crystal & symmetry & theory & result \\
\hline
NiPt7Cu & Imm2, no. 44 & EAM (force field) & unit cell volume 252.6 Å³; number of formula units Z 2; volume per atom 14.03 Å³ \\
Ag3TcCl8 & C222, no. 21 & r²SCAN+rVV10 & unit cell volume 583.4 Å³; number of atoms in the cell 24 \\
In3NPAs & P3m1, no. 156 & r²SCAN & unit cell volume (Z = 1) 138.0 Å³; volume per atom 23.00 Å³ \\
Co4HfAl3 & Im-3m & PBE & unit cell volume 205.0 Å³; number of atoms in the cell 16 \\
Cl & I4/m & PBEsol+D3(BJ) & unit cell volume 419.0 Å³; number of atoms in the cell 16 \\
AgVF6 & R-3, no. 148 & TM & unit cell volume (hexagonal axes) 312.2 Å³; number of formula units Z 3 \\
BaRhIn2 & Cmcm & r²SCAN & unit cell volume (Z = 4) 419.2 Å³; volume per atom 26.20 Å³ \\
SrPbH6 & R-3, no. 148 & PBEsol & unit cell volume (hexagonal axes) 272.1 Å³; number of formula units Z 3 \\
Li2ZnSiTe4 & I-42m, no. 121 & r²SCAN+rVV10 & unit cell volume (16 atoms) 454.1 Å³ \\
FeCoPtNi & Pmmm, no. 47 & PET-OMat-S (machine-learned potential) & unit cell volume (4 atoms) 49.56 Å³ \\
zinc-blende MgTe & - & SevenNet-l3i5+D3(BJ) (machine-learned potential) & unit cell volume (Z = 4) 263.6 Å³; volume per atom 32.95 Å³ \\
Al3In2P3Sb2 & Imm2, no. 44 & r²SCAN & unit cell volume (20 atoms) 515.8 Å³ \\